When Sc3Al5O12 (Ia-3d) is calculated with r2SCAN, the main component V_zz of the EFG tensor at Sc is -2.46 ×10²¹ V/m², the scandium electric field gradient (EFG) asymmetry parameter is 0.93, the magnitude of e²qQ/h at the Sc site is 13.1 MHz, the highest-frequency Sc NQR line is 2.54 MHz, the main component V_zz of the EFG tensor at O is -1.11 ×10²¹ V/m² and the oxygen electric field gradient (EFG) asymmetry parameter is 0.55.
We ran r²SCAN+U on monoclinic Sr4CrMoO8 (C2/m) and found that its average QTAIM charge of Sr is 1.59 e, its average QTAIM charge of Cr is 1.88 e, its average QTAIM charge of Mo is 2.58 e and its average QTAIM charge of O is -1.35 e.